DFT results

formula; space group; functional; electron work function [eV]
monoclinic Ta6S(100); -; r2SCAN; 3.82
D019 Ti3Ga(20-21); #194; PBEsol; 4.16